DFT results

| Crystal | Space group | Case | Functional | Remark | Formation energy [eV/atom] |
|---|---|---|---|---|---|
| Mg2Zn3O5 | R-3m, No. 166 | - | BLYP | doubtful: it includes the strain energy of another functional's geometry | -2.06 |
| RuNiSn4 | R-3m | - | DFT-PBEsol | - | -0.17 |
| Cr5Se6 | P-31c, No. 163 | - | DFT (r2SCAN) | - | -0.79 |
| La3CSn | Pm-3m | - | r²SCAN+D3(BJ) | doubtful: it includes the strain energy of another functional's geometry | -0.66 |
| Ca2Ni3CuSnSi | P3m1, No. 156 | - | hybrid DFT (HSE06) | - | -0.37 |
| Mg3ZnSe2S2 | Cmm2, No. 35 | 1 + 1 superlattice | DFT (r2SCAN) | - | -1.38 |
| LiNb0.625Ta0.375O3 | R3c | random alloy | DFT (r2SCAN) | - | -2.85 |
| Cu3MgV4O14 | P1, No. 1 | - | r²SCAN+U+rVV10 | - | -1.98 |
| BaPdGeSi2 | I4mm, No. 107 | - | hybrid DFT (HSE06) | doubtful: it includes the strain energy of another functional's geometry | -0.55 |
| Ca2PbSnTe4 | P4/mmm, No. 123 | - | r²SCAN+rVV10 | - | -1.15 |
| Ga2Mo4O9 | P-3 | - | r²SCAN+U | - | -1.99 |
| Cs3CeNd2S6 | C2/m, No. 12 | - | r²SCAN+rVV10 | - | -2.13 |